When SrCu2O2 [I41/amd] is calculated with TM, the conventional cell volume (20 atoms) is 286.7 Å³.
When Mo2Co [I4/mcm] is calculated with EAM (force field), the conventional cell volume is 171.8 Å³, the number of atoms in the cell is 12 and the volume per atom is 14.32 Å³.
We ran GGA-PBE on KAlMo2O8 [P-3m1] and found that its conventional cell volume (12 atoms) is 199.7 Å³ and its volume per atom is 16.64 Å³.
We ran r²SCAN on SnGe [Imm2] and found that its conventional cell volume (20 atoms) is 577.4 Å³.
We ran GGA-PBEsol on Hf3Sc3Ru4Ni2 [I4/mmm] and found that its conventional cell volume is 382.7 Å³, its number of atoms in the cell is 24 and its volume per atom is 15.94 Å³.
We ran r2SCAN+U on VOF [Pmn21] and found that its conventional cell volume (Z = 6) is 198.0 Å³ and its volume per atom is 11.00 Å³.
We ran rev-vdW-DF2 on PrLuSe3 [Cmcm] and found that its conventional cell volume is 521.2 Å³ and its number of atoms in the cell is 20.
We ran rVV10 on K2Na2GeO4 [C2/m] and found that its conventional cell volume is 272.1 Å³ and its number of formula units Z is 2.
When calcite-type cadmium(II) carbonate is calculated with PET-OMat-S (machine-learned potential), the conventional cell volume (hexagonal axes) is 362.1 Å³ and the number of atoms in the cell is 30.
We ran r²SCAN on Co3Ni [P63/mmc] and found that its conventional cell volume is 84.80 Å³ and its number of formula units Z is 2.
When La3Te2S2 [C2/m] is calculated with r2SCAN+rVV10, the conventional cell volume (14 atoms) is 481.7 Å³.
When TaIr [Cmcm] is calculated with HSE, the conventional cell volume (Z = 4) is 131.1 Å³.
We ran DFT-LDA on GeInSb3Te7 [P3m1] and found that its conventional cell volume is 359.3 Å³, its number of atoms in the cell is 12 and its volume per atom is 29.94 Å³.
We ran r²SCAN on trilithium niobate [P-1] and found that its conventional cell volume (16 atoms) is 177.8 Å³ and its volume per atom is 11.11 Å³.
We ran GGA-PBE on diphosphorus pentaselenide [P21/c] and found that its conventional cell volume (28 atoms) is 913.9 Å³.
When LuCd4O(BO3)3 [Cm] is calculated with revPBE+D3, the conventional cell volume (36 atoms) is 430.6 Å³ and the volume per atom is 11.96 Å³.
When BaRe2O8·H2O [P-1] is calculated with r2SCANh, the conventional cell volume (56 atoms) is 839.4 Å³ and the volume per atom is 14.99 Å³.
We ran r²SCAN on SrGaTaO5 [C2/c] and found that its conventional cell volume is 439.3 Å³ and its number of atoms in the cell is 32.
We ran r²SCAN on Li29Zn2O(CN2)15(NH2) [Cm] and found that its conventional cell volume is 1882 Å³ and its number of formula units Z is 2.
We ran GGA-PBEsol on TeSe [C2] and found that its conventional cell volume is 332.4 Å³, its number of formula units Z is 6 and its volume per atom is 27.70 Å³.
We ran r²SCAN on CsZnCl3 [Immm] and found that its conventional cell volume (20 atoms) is 645.6 Å³ and its volume per atom is 32.28 Å³.
When InAl2BN4 [Cm] is calculated with PBE+D3(BJ), the conventional cell volume is 165.2 Å³, the number of atoms in the cell is 16 and the volume per atom is 10.33 Å³.
We ran r²SCAN on Pd2AgAu [R3m] and found that its conventional cell volume (hexagonal axes, 12 atoms) is 193.2 Å³.
When RbK5O2Cl2 [Amm2] is calculated with r2SCAN+rVV10, the conventional cell volume (20 atoms) is 536.0 Å³.